{"compound": "monoclinic Y₃Ru₂Sn₃ intermetallic", "space_group": "C2/m, No. 12", "method": "DFT (r2SCAN)", "field gradient Vzz (Ru) [×10²¹ V/m²]": 15.8, "field gradient's asymmetry (Ru)": 0.61, "quadrupole coupling size (Ru) [MHz]": 175, "highest NQR line (Ru) [MHz]": 49.5}
{"compound": "rhombohedral rubidium yttrium plutonium selenide (Rb₄Y₃PuSe₈)", "space_group": "R3̄m, No. 166", "method": "r2SCAN+rVV10", "field gradient Vzz (Y) [×10²¹ V/m²]": 1.52, "field gradient's asymmetry (Y)": 0.12}
{"compound": "Hf2CoGe", "space_group": "Amm2", "method": "DFT (r2SCAN)", "field gradient Vzz (Co) [×10²¹ V/m²]": -2.81, "field gradient's asymmetry (Co)": 1, "quadrupole coupling size (Co) [MHz]": 28.5, "highest NQR line (Co) [MHz]": 5.46, "field gradient Vzz (Ge) [×10²¹ V/m²]": -0.42, "field gradient's asymmetry (Ge)": 0.22}
{"compound": "orthorhombic V₄SiTe₄", "space_group": "Pbam, No. 55", "method": "r2SCAN+rVV10", "field gradient Vzz (Si) [×10²¹ V/m²]": 2.28, "field gradient's asymmetry (Si)": 0.11}
{"compound": "orthorhombic cesium tungsten oxide (Cs₂WO₄)", "space_group": "Pnma, No. 62", "method": "DFT (r2SCAN)", "field gradient Vzz (W) [×10²¹ V/m²]": 3.21, "field gradient's asymmetry (W)": 0.57}
{"compound": "monoclinic GeTe₂O₆", "space_group": "C2/c, No. 15", "method": "DFT (r2SCAN)", "field gradient Vzz (Ge) [×10²¹ V/m²]": -5.13, "field gradient's asymmetry (Ge)": 0.51, "quadrupole coupling size (Ge) [MHz]": 24.3, "highest NQR line (Ge) [MHz]": 3.97, "field gradient Vzz (Te) [×10²¹ V/m²]": -47.7, "field gradient's asymmetry (Te)": 0.28}
{"compound": "monoclinic iron molybdenum oxide (FeMoO₄)", "space_group": "P2/c, No. 13", "method": "r2SCAN+U", "field gradient Vzz (Fe) [×10²¹ V/m²]": 18.2, "field gradient's asymmetry (Fe)": 0.04, "field gradient Vzz (Mo) [×10²¹ V/m²]": 9.38, "field gradient's asymmetry (Mo)": 0.81, "quadrupole coupling size (Mo) [MHz]": 4.99, "highest NQR line (Mo) [MHz]": 1.36}
{"compound": "triclinic C₁₂H₁₁BrO₄", "space_group": "P1̄, No. 2", "method": "r2SCAN+rVV10", "field gradient Vzz (Br) [×10²¹ V/m²]": 69.0, "field gradient's asymmetry (Br)": 0.01, "quadrupole coupling size (Br) [MHz]": 515, "highest NQR line (Br) [MHz]": 258}